compound	symmetry	system	method	onset of empty d states above EC in HSE06-based G0W0 [eV]
FeMoO4	C2/m	start: HSE06	spin-polarised G0W0 from HSE06	0.00
orthorhombic potassium iron oxide K2Fe3O4	No. 72	start: HSE06	spin-polarised G0W0 from HSE06	0.76